- cubic Ca₃AsCl₃ (Pm3̄m): r²SCAN+rVV10 total magnetic moment per formula unit 0.00 μB
- TiCo6Al6 (Immm): r²SCAN (remark: another spin order may be lower) net magnetic moment per f.u. 9.24 μ_B
- orthorhombic CrTiO₄ (Cmmm): r²SCAN+U total spin moment 2.00 μB/formula unit
- cubic PmAu₄Zn (F4̄3m): r²SCAN (remark: 4f moments left out) net moment per formula unit 0.00 μB
- orthorhombic Fe₃GaN (Cmcm): HSE net magnetic moment 9.52 μB per formula unit
- monoclinic Pt₂CrSe₂ (P2/c): r²SCAN+rVV10 total spin moment 0.00 μB/formula unit
- monoclinic BaVCl₃ (P2₁/m): r²SCAN+U+rVV10 magnetic moment 0.00 μB per formula unit
- C15 TaV₂ (Fd3̄m): r²SCAN+rVV10 net moment 0.00 μB/formula unit
- hexagonal Sc₂Mo₂AlC₂N (P6₃/mmc): r²SCAN (remark: the magnetic order is undecided) net moment per formula unit 0.00 μB
- Mn4AuC2As (P-6m2): r²SCAN+rVV10 (remark: other calculations of this phase find no net moment) total spin moment 10.15 μB/formula unit
- orthorhombic LaIn₂I₅ (Imm2): r²SCAN+rVV10 magnetic moment 0.00 μB/formula unit
- MnCo3Ga2 (Cmmm): r²SCAN total spin moment per formula unit 0.00 μB